V₂TiSrO₈ [No. 15]
functional: DFT-HSE06
computed band gap: 3.94 eV

Zn₃CuRh₂ [No. 123]
functional: DFT-r2SCAN
mean Bader basin volume (Rh): 16.3 Å³
mean Bader basin volume (Cu): 12.6 Å³
mean Bader basin volume (Zn): 11.0 Å³

AgCu₃ [No. 12]
functional: DFT-r2SCAN
unscreened plasma energy of free electrons: 7.94 eV
least unscreened plasma energy over polarisations: 7.80 eV
plasmonic quality −ε1/ε2 at 633 nm: 1.5
sunlight absorbed by an opaque piece: 19 %
daylight through a 10 nm film: 41 %
width of hyperbolic range: 0.00 eV

V₄SrN₄ [No. 87], double counting: fixed, bands: r2scan, kelvin: 600
functional: r2SCAN+DMFT at 600 K with a fixed double counting
magnetic ions' share of the states at the poorer edge of the gap by DMFT, taken as 0 if there is no gap or a wide band sets it: 0.00 %